Computed values

crystal, symmetry, method, remark, result
Fe₆AlSi, "P4/mmm, no. 123", HSE06, doubtful: it relaxed to a cell whose proportions differ from the given one's by over 8%, total magnetic moment 17.13 μB per formula unit
CsSrH₃, "Pm-3m, no. 221", r2SCAN, -, magnetic moment per formula unit 0.00 μB
TaFe₄Hg, "F-43m, no. 216", HSE06, another spin order may be lower, net moment per formula unit 10.29 μB
Pb₃Fe₂O₄Cl₂, "I4/mmm, no. 139", r2SCAN, another spin order may be lower, magnetic moment 7.93 μB/formula unit
Fe₂CoB₂, "Immm, no. 71", r2SCAN, -, total magnetic moment 5.2 μB/formula unit
LiLa₂FeO₆, "R-3, no. 148", PBEsol+SOC, not the ground state, total magnetic moment per formula unit 3.00 μB
CaAl₅, "P6/mmm, no. 191", r2SCAN, -, total magnetic moment 0.00 μB/formula unit
FeSn2, Fddd, HSE06, -, magnetic moment 2.54 μB per formula unit
Bi₉Sb₄As₃, "R-3m, no. 166", r2SCAN+rVV10, -, magnetic moment 0.00 μB/formula unit
(SCl2)(POCl3), P1, r2SCAN+D4, -, magnetic moment 0.00 μB/formula unit
Mn₄InGaO₇, "P6₃/mmc, no. 194", r2SCAN, -, magnetic moment 0.00 μB/formula unit
PbThCl₆, "R-3, no. 148", PBE, -, magnetic moment 0.00 μB/formula unit